Calculated properties

When Sc3Sn4Y2 (P2_1/c) is calculated with r2SCAN, the minimum scandium–tin bond distance d_min is 2.90 Å and the minimum yttrium–tin bond distance d_min is 3.06 Å.
When InPdSm (P-62m) is calculated with r2SCAN, the formation energy per atom is -0.9 eV atom⁻¹.
When C11H13NO3 (P2_1) is calculated with r2SCAN+rVV10, the avg. Bader vol. (C) is 9.9 Å^3, the avg. Bader vol. (H) is 6.4 Å^3, the avg. Bader vol. (O) is 16.2 Å^3 and the avg. Bader vol. (N) is 9.3 Å^3.
When MgSb2SiTe6 (P3) is calculated with r2SCAN+rVV10, the formation energy per atom is -0.3 eV atom⁻¹.
When neutral Vac_Ga in GaMgRh (P31m) (27-atom cell) is calculated with BLYP, the density of states within about 0.4 eV of the Fermi energy is 0.411 states/eV per atom.
When FeRh3Ti4 (P4/mmm) is calculated with r2SCAN, the mean atomic volume is 14 Å³/atom.
We ran r2SCAN+rVV10 on C13H13N3O3 (P-1) and found that its E(VB) − E(VB−1) is 0.28 eV.
We ran r2SCAN with hybrid band edges on amorphous Sn0.8Hf0.2O2 in contact with GaN (remark: a learned potential made the glass) and found that its valence band offset (hole barrier) is 1.169 eV.
We ran r2SCAN+rVV10 on Bi2PtSe (R-3m) and found that its resistivity–mean free path product along the worst axis is 10.9 ×10⁻¹⁶ Ω m².
When In4Ir2Zn (R-3m) is calculated with r2SCAN, the Fermi-level density of states is 0.43 per eV per atom.
We ran r2SCAN on LaRu2Sn2 (I4/mmm) and found that its lightness (L*) is 72, its colour parameter a* is 0.00, its colour coordinate b* is 1 and its CIELAB chroma C* is 1.
We ran LAK on 3R-copper gallium oxide and found that its formation energy per atom is -1.6 eV atom⁻¹.